Calculated properties

tetragonal Ba4ZrAs4 (space group P4_2/nmc, tetragonal) was studied in r2SCAN+rVV10, where its hull distance equals 3 meV/atom, its atomisation energy per atom equals 4.37 eV atom⁻¹ and its calculated density equals 4.93 g/cm^3.
monoclinic Na2VSiO4(CO3) (space group P2_1/m, monoclinic) was studied in r2SCAN+U, where its hull distance equals 46 meV/atom and its calculated density equals 2.69 g/cm^3.
orthorhombic NaGeSbO5 (space group Pna2_1, orthorhombic) was studied in r²SCAN, where its hull distance equals 37 meV/atom, its atomisation energy per atom equals 4.49 eV atom⁻¹, its calculated density equals 4.39 g/cm^3 and its formation energy E_f calculated with spin–orbit coupling (SOC) equals -1.775 eV atom⁻¹.
Within r2SCAN+rVV10, TlCdVO4 (space group P21/m) is found to have a hull distance of 80 meV/atom, an atomisation energy per atom of 4.71 eV atom⁻¹, a calculated density of 6.18 g/cm^3 and a formation energy E_f calculated with spin–orbit coupling (SOC) of -1.828 eV atom⁻¹.
Within r2SCAN+rVV10, rhombohedral CaSn2I6 (space group R-3m, rhombohedral) is found to have a hull distance of 1 meV/atom, an atomisation energy per atom of 2.95 eV atom⁻¹, a calculated density of 4.72 g/cm^3 and a formation energy E_f calculated with spin–orbit coupling (SOC) of -0.944 eV atom⁻¹.
Within r2SCAN+rVV10, 4H-SnSe2 is found to have a hull distance of 0.0 meV/atom, an atomisation energy per atom of 3.40 eV atom⁻¹, a calculated density of 5.82 g/cm^3 and a formation energy E_f calculated with spin–orbit coupling (SOC) of -0.439 eV atom⁻¹. Measurements on SnSe2 (P-3m1) find a cohesive energy of 3.03 eV per atom (heats of formation) and a formation enthalpy of -124.7 kJ/mol (298 K). Measurements on SnSe2 (trigonal, P-3m1) find a density of 6.01 g/cm³.